First-principles data

zircon-type samarium vanadate; DFT-r2SCAN; unit-cell volume: 336.7 Å³; number of formula units Z: 4
ScTiPd (space group P-62m); PET-OMat-S (machine-learned potential); volume of the conventional unit cell (Z = 3): 170.4 Å³; volume per atom: 18.93 Å³
Na$_2$LiBi$_3$S$_6$ (space group No. 10); DFT-PBE; unit-cell volume (12 atoms): 273.4 Å³
Mn$_3$SeTe$_2$ (space group No. 44); DFT-PBEsol; cell volume: 338.9 Å³; number of formula units Z: 2; volume per atom: 28.24 Å³
CuZnAlP$_2$ (space group No. 47); DFT (LDA); volume of the unit cell (5 atoms): 84.48 Å³
C$_4$H$_{10}$N$_2$O$_4$ (space group No. 56); rVV10; unit cell volume: 677.0 Å³; number of atoms in the cell: 80
Bi$_4$InSe$_7$ (space group No. 164); r²SCAN+rVV10; unit cell volume (12 atoms): 340.3 Å³
copper tantalum selenide (space group No. 121); PET-OMat-S (machine-learned potential); volume of the conventional unit cell (16 atoms): 357.0 Å³; volume per atom: 22.31 Å³
A15 V$_3$Co; DFT (LDA); unit cell volume (Z = 2): 94.34 Å³
Y$_6$CrSb$_2$ (space group No. 189); r²SCAN+rVV10; unit cell volume (9 atoms): 252.7 Å³
CdZn$_2$S$_3$ (space group No. 156); PET-MAD-S 1.6 (machine-learned potential); cell volume V: 128.4 Å³; number of atoms in the cell: 6
Pr$_3$Mg$_2$Ga$_9$ (space group No. 71); DFT-r2SCAN; unit cell volume: 573.2 Å³; number of atoms in the cell: 28
NbW$_4$Mo (space group No. 38); DFT-r2SCAN; cell volume: 193.7 Å³; number of formula units Z: 2
P$_2$SeS$_2$O$_2$ (space group No. 15); rev-vdW-DF2; unit cell volume (Z = 4): 548.7 Å³; volume per atom: 19.60 Å³
zinc-blende indium(III) arsenide; DFT-PBEsol; conventional cell volume (8 atoms): 226.2 Å³
Ti5Fe4Rh (space group P4/mmm); DFT-PBEsol; volume of the conventional unit cell: 128.1 Å³; number of formula units Z: 1
AlV$_2$O$_6$ (space group No. 136); DFT-r2SCAN; volume of the conventional unit cell: 168.8 Å³; number of formula units Z: 2
ZrAlCN (space group No. 156); DFT-r2SCAN; unit cell volume (4 atoms): 49.08 Å³
chalcopyrite copper aluminum telluride; r²SCAN+rVV10; unit-cell volume (Z = 4): 433.0 Å³
KNdS2 (space group R-3m); r²SCAN+rVV10; volume of the conventional unit cell (hexagonal axes): 329.2 Å³; number of formula units Z: 3; volume per atom: 27.43 Å³
Ca$_5$Bi$_3$ (space group No. 193); DFT-r2SCAN; volume of the unit cell (Z = 2): 521.0 Å³; volume per atom: 32.56 Å³
MnP-type NiSi (space group Pnma); DFT-PBEsol; volume of the unit cell (8 atoms): 94.40 Å³
BaTiWO$_6$ (space group No. 149); DFT-r2SCAN; cell volume V (Z = 1): 133.5 Å³
huanzalaite (magnesium tungsten oxide); DFT-HSE06; volume of the unit cell (12 atoms): 131.3 Å³
BaSrBi$_2$O$_2$Se$_3$ (space group No. 8); DFT (LDA); unit cell volume (18 atoms): 441.4 Å³
SnSiTe3 (space group P-31m); rev-vdW-DF2; volume of the conventional unit cell: 312.1 Å³; number of atoms in the cell: 10
Zr$_2$Co (space group No. 140); DFT-HSE06; cell volume V (Z = 4): 219.4 Å³; volume per atom: 18.28 Å³
Ge2As2Te5 (space group P-3m1); DFT (LDA); volume of the unit cell: 232.0 Å³; number of formula units Z: 1
CaTh$_4$(AsO$_4$)$_6$ (space group No. 1); DFT-r2SCAN; unit cell volume: 527.5 Å³; number of formula units Z: 1
Ag$_4$Al$_7$ (space group No. 12); SevenNet-l3i5 (machine-learned potential); cell volume: 372.4 Å³; number of formula units Z: 2
FeCo$_3$Ni$_4$Si$_4$ (space group No. 194); DFT-r2SCAN; volume of the unit cell: 258.2 Å³; number of atoms in the cell: 24
KAgNiF$_6$ (space group No. 216); r²SCAN+U; cell volume V (Z = 4): 523.4 Å³; volume per atom: 14.54 Å³